Computed values

With MACE-MPA-0 (machine-learned potential), we obtain for Cd4Se3Te (Cm) (+1.2% biaxial strain in the (100) plane) an energy relative to the unstrained cell of 1.978 meV/atom and a mean in-plane stress, positive in tension of 0.820 GPa.

Calculations on ordered Cd0.75Hg0.25S0.5Te0.5 (P3m1) (uniaxial strain ∥ [0001]: +2%, transverse dimensions constant) with MACE-MPA-0 (machine-learned potential) yield an energy relative to the unstrained cell of 2.524 meV/atom and a uniaxial stress, positive in tension of 1.268 GPa.